Simulation summary

At the r²SCAN level, monoclinic MgTi<sub>2</sub>O<sub>2</sub>(PO<sub>4</sub>)<sub>2</sub> (P2<sub>1</sub>/c, no. 14) shows a bulk over shear modulus of 1.82, a longitudinal sound speed of 7.74 km/s, a transverse sound speed of 4.36 km/s, a mean sound speed of 4.85 km/s, a Debye temperature of 639 K and a minimum lattice thermal conductivity of 1.8 W/(m K).
At the r²SCAN+U level, tetragonal CaV<sub>4</sub>O<sub>9</sub> (P4/n, no. 85) shows a formation energy of -2.66 eV per atom.
According to r²SCAN+U, BaWF7 (P21/m) has a Curie temperature of 0.69 K, a mean field temperature of 1.0 K, a Curie Weiss temperature of 1.0 K, a magnon bandwidth of 1.1 meV, a spin wave stiffness of 1.9 meV Å² and an exchange stiffness of 0.01 pJ/m.
According to HSE, the vacancy–vacancy complex (V<sub>O</sub>–V<sub>Zr</sub>) in ordered Hf<sub>0.5</sub>Zr<sub>0.5</sub>O<sub>2</sub> (Pc, no. 7) (ordered alloy structure) (remark: the host may rearrange around v_O–v_Zr(+1)) has a net spin moment (charge +1) of 1 μB.
According to HSE, YHfIrZn (F-43m) has a density of states within about 0.2 eV of the Fermi level of 0.344 states/eV per atom and a mean Fermi velocity of 4.733 10⁵ m/s.
According to r²SCAN, the 119Sn Mössbauer resonance in tetragonal CFTS (Cu<sub>2</sub>FeSnS<sub>4</sub>) (P-42m, no. 111) has an isomer shift against CaSnO3 or SnO2 (Sn) of 1.79 mm/s, a quadrupole splitting (Sn) of -0.10 mm/s and a field gradient's asymmetry (Sn) of 0.00.
According to r²SCAN, triclinic WRh<sub>4</sub>Pt<sub>4</sub> (P1, no. 1) has a field gradient Vzz (W) of -2.87 ×10²¹ V/m² and a field gradient's asymmetry (W) of 0.86.
At the HSE level, Pt substituting for Ni (site 1 of 2) in FePdNi6 (P-6m2) (1 in 18) (remark: doubtful: it includes the strain energy of another functional's geometry) shows a substitution energy of -1.46 eV.
According to r²SCAN, A15 V<sub>3</sub>Rh has a shear modulus of 115 GPa, a Young's modulus of 297 GPa, a Poisson ratio of 0.29, a density of 7.94 g/cm³, a hydrostatic bulk modulus of 234 GPa and a universal anisotropy index of 0.29.
At the r²SCAN+U level, trigonal Sr<sub>3</sub>Mn<sub>2</sub>RhO<sub>9</sub> (P-3m1, no. 164) shows a mean Bader charge (Sr) of 1.63 e, a mean Bader charge (Mn) of 1.99 e, a mean Bader charge (Rh) of 1.70 e and a mean Bader charge (O) of -1.17 e.
According to r²SCAN, trigonal LaIrF<sub>6</sub> (P-31c, no. 163) has a field gradient Vzz (La) of -3.74 ×10²¹ V/m², a field gradient's asymmetry (La) of 0.00, a quadrupole coupling size (La) of 18.6 MHz, a highest NQR line (La) of 3.99 MHz, a field gradient Vzz (F) of 14.3 ×10²¹ V/m² and a field gradient's asymmetry (F) of 0.09.
According to r²SCAN, the (110) surface of Y5Al2Sb (I4/mcm) (ending in Y2Sb2 over 2 Y and, on the other side, ending in 2 Y over Al) has a mean surface energy of 1.15 J/m² and a mean tensile surface stress averaged over directions of 1.3 N/m.
At the HSE level, the vacancy–F complex (V<sub>Ge</sub>–F<sub>i</sub>) in α-germanium shows a transition level above valence band (-2/-3) of 0.73 eV and a transition level below conduction band (-2/-3) of 0.01 eV.
According to HSE, monoclinic Rb<sub>3</sub>K<sub>2</sub>IO<sub>6</sub> (C2/m, no. 12) has a computed least direct gap of 3.47 eV, a computed band gap with spin-orbit coupling of 3.46 eV and a computed least direct gap with spin-orbit coupling of 3.48 eV.
According to r²SCAN, tetragonal La<sub>2</sub>ZrPt<sub>3</sub>Si<sub>4</sub> (P-4m2, no. 115) has a colour CIELAB (L*) of 76, a colour CIELAB (a*) of -2, a colour CIELAB (b*) of 2 and a colour CIELAB (C*) of 2.
According to r²SCAN+rVV10 shifted to the HSE06 gap, Cs2LiGdAt6 (Fm-3m) has an onset of direct absorption at 10 per μm of 4.45 eV, a direct absorption at 589 nm of 0.00 per μm and an efficiency of an ideal solar cell 0.5 μm thick by direct absorption of 1.6 %.